Simulation summary

Crystal  Symmetry  Theory  Remark  Result
amorphous ScTaO4/GaAs  -  dielectric-dependent PBE0  a learned potential made the glass; this method failed its lab check  computed energy gap of the insulator 5.745 eV
Y2Al2Ge2C  No. 139  r²SCAN  -  plasma energy 2.57 eV; r.m.s. Fermi speed 6.51 ×10⁵ m/s; ρ·λ 50.3 ×10⁻¹⁶ Ω m²; lowest Drude plasma frequency 2.29 eV; highest plasma frequency ωp in any direction 2.70 eV; product of resistivity and electron mean free path along the most favourable axis 46.0 ×10⁻¹⁶ Ω m²
RbH2SeI  No. 51  r2SCAN+rVV10  -  average atomic basin volume of rubidium from Bader analysis 30.1 Å^3; average atomic basin volume of hydrogen from Bader analysis 7.8 Å^3; average atomic basin volume of selenium from Bader analysis 37.7 Å^3; average atomic basin volume of iodine from Bader analysis 55.9 Å^3
Fm-3m Ir(111) on Pnnm InS(010), fit 2  -  r2SCAN+rVV10  -  shortest interatomic distance across the interface 2.30 Å; dipole-induced potential shift at the interface -0.220 eV